Computed values

At the EAM (force field) level, TiAl2 [Cmcm] (remark: doubtful: it relaxed to a cell whose proportions differ from the given one's by over 8%) shows a unit cell volume (Z = 4) of 206.2 Å³ and a volume per atom of 17.18 Å³.
At the PET-MAD-S 1.6+D3(BJ) (machine-learned potential) level, BaBiTe2F [C2/m] shows a unit cell volume (20 atoms) of 627.9 Å³.